Simulation summary

r2SCAN+rVV10 run on Na2PdBr6 in P21/c finished: energy above the ground-state hull = 0.0 meV atom⁻¹, E_coh = 2.71 eV/atom, ρ_calc = 4.44 g cm⁻³
r2SCAN+D3 run on amorphous Te-As-Se-Si (35 at.% As, 14.6 at.% Se and 9 at.% Si, balance Te) (remark: a learned potential made the glass) finished: formation energy E_f = 0.026 eV/atom